rhombohedral Zn$_{3}$ScAlO$_{6}$ (R3m, #160), for T = 600 K by r2SCAN → frequency below which heat is carried in 100 nm grains (50%) 114 cm-1, frequency below which heat is carried in 100 nm grains (90%) 313 cm-1
Mg2ZnBi2 (Ibam), at 300 K by r2SCAN+rVV10 → median free path (heat carriers) 30 nm, median speed (heat carriers) 1.5 km/s, median lifetime (heat carriers) 17 ps